Task: estimate the r2SCAN meta-GGA result for In3BSb4 (space group P4/mmm).
Answer: E_form 0.34 eV atom⁻¹